r2SCAN meta-GGA gives CuAu-ordered GaAlN2 (P-4m2, No. 115) a thermal pressure coefficient along the a axis at 300 K of 2.0 MPa/K, a ∂Pb/∂T at constant strain at 300 K of 2.0 MPa/K and a thermal pressure slope ∂Pth/∂T along c at 300 K of 2.0 MPa/K.
r2SCAN meta-GGA predicts that tetragonal Cu2BeGeS4 (I-42m, No. 121) has a thermal pressure coefficient along the a axis at 300 K of 2.3 MPa/K, a ∂Pb/∂T at constant strain at 300 K of 2.3 MPa/K and a thermal pressure slope ∂Pth/∂T along c at 300 K of 2.8 MPa/K.
r2SCAN meta-GGA predicts that orthorhombic Ti5Si4 (Pnma, No. 62) has a thermal pressure coefficient along the a axis at 300 K of 3.5 MPa/K, a ∂Pb/∂T at constant strain at 300 K of 3.6 MPa/K and a thermal pressure slope ∂Pth/∂T along c at 300 K of 3.6 MPa/K.
r2SCAN meta-GGA predicts that SrGe4O9 (P321) has a thermal pressure coefficient along the a axis at 300 K of 1.7 MPa/K, a ∂Pb/∂T at constant strain at 300 K of 1.7 MPa/K and a thermal pressure slope ∂Pth/∂T along c at 300 K of 1.8 MPa/K.
r2SCAN meta-GGA predicts that chalcopyrite ZnGeP2 (I-42d, No. 122) has a thermal pressure coefficient along the a axis at 300 K of 1.6 MPa/K, a ∂Pb/∂T at constant strain at 300 K of 1.6 MPa/K and a thermal pressure slope ∂Pth/∂T along c at 300 K of 1.5 MPa/K.